First-principles data

Calculations on Ir-193 Mossbauer data on YScIr2Ge4 (space group Immm) with DFT (r2SCAN) yield an isomer shift against Ir metal (Ir) of 0.27 mm/s.
Calculations on Ir-193 Mossbauer data on Zr6IrSe2 (space group P-62m) with DFT (r2SCAN) yield an isomer shift against Ir metal (Ir) of 2.71 mm/s.
With DFT (r2SCAN), we obtain for Ir-193 Mossbauer data on HfIrGe (space group Pnma) an isomer shift against Ir metal (Ir) of -0.21 mm/s.
Calculations on Ir-193 Mossbauer data on Sc2Ni3IrSn4 (space group P-4m2) with DFT (r2SCAN) yield an isomer shift against Ir metal (Ir) of -0.35 mm/s.
With DFT (r2SCAN), we obtain for Ir-193 Mossbauer data on CoIr2Ga4 (space group R-3m) an isomer shift against Ir metal (Ir) of 0.36 mm/s.
Calculations on Ir-193 Mossbauer data on LaIrAs (space group I4_1md) with DFT (r2SCAN) yield an isomer shift against Ir metal (Ir) of 0.31 mm/s.
Calculations on Ir-193 Mossbauer data on Sc4Ir2PdGa (space group R-3m) with DFT (r2SCAN) yield an isomer shift against Ir metal (Ir) of 1.73 mm/s.
Calculations on Ir-193 Mossbauer data on MoIrPt (space group Imm2) with DFT (r2SCAN) yield an isomer shift against Ir metal (Ir) of 0.42 mm/s.
With DFT (r2SCAN), we obtain for Ir-193 Mossbauer data on NiRh3Ir (space group P-1) an isomer shift against Ir metal (Ir) of 0.73 mm/s.
Calculations on the 193Ir Mössbauer spectrum of La2IrPt (space group P-3m1) with DFT (r2SCAN) yield an isomer shift against Ir metal (Ir) of 2.36 mm/s.
Calculations on Ir-193 Mossbauer data on Ti6Fe5Ir (space group Cmmm) with DFT (r2SCAN) yield an isomer shift against Ir metal (Ir) of 2.28 mm/s.
With DFT (r2SCAN), we obtain for Ir-193 Mossbauer data on Ba2IrPdGa6 (space group R-3m) an isomer shift against Ir metal (Ir) of -0.02 mm/s.
Calculations on Ir-193 Mossbauer data on Ca2MgIrO6 (space group C2/m) with DFT (r2SCAN) yield an isomer shift against Ir metal (Ir) of 0.98 mm/s.
Calculations on Ir-193 Mossbauer data on IrTe6Br3 (space group R-3c) with r²SCAN+rVV10 yield an isomer shift against Ir metal (Ir) of -0.94 mm/s.
Calculations on Ir-193 Mossbauer data on IrIn5 (space group Pmma) with DFT (r2SCAN) yield an isomer shift against Ir metal (Ir) of -0.51 mm/s.
With DFT (r2SCAN), we obtain for the 193Ir Mössbauer spectrum of Ca3Ir2Al2 (space group Pbcm) an isomer shift against Ir metal (Ir) of 1.32 mm/s.
Calculations on Ir-193 Mossbauer data on Ca2IrGa6 (space group C2/m) with DFT (r2SCAN) yield an isomer shift against Ir metal (Ir) of -0.34 mm/s.
Calculations on Ir-193 Mossbauer data on La2RuIrB2N2 (space group P-4m2) with DFT (r2SCAN) yield an isomer shift against Ir metal (Ir) of 0.95 mm/s.
With r²SCAN+rVV10, we obtain for the 193Ir Mössbauer spectrum of Sr6IrPt (space group Amm2) an isomer shift against Ir metal (Ir) of 2.11 mm/s.
Calculations on Ir-193 Mossbauer data on SrIrN (space group P4_2/mmc) with DFT (r2SCAN) yield an isomer shift against Ir metal (Ir) of 1.86 mm/s.
With DFT (r2SCAN), we obtain for Ir-193 Mossbauer data on MoIr2Zn2 (space group Cmmm) an isomer shift against Ir metal (Ir) of 0.47 mm/s.
Calculations on Ir-193 Mossbauer data on Eu4Ir (space group I4_1/amd) with DFT (r2SCAN) yield an isomer shift against Ir metal (Ir) of 2.96 mm/s.